First-principles data

Sn2Al4TeS (space group I-4) by r2SCAN => lowest optical phonon frequency at Γ (imaginary shown as negative) 69.92 cm⁻¹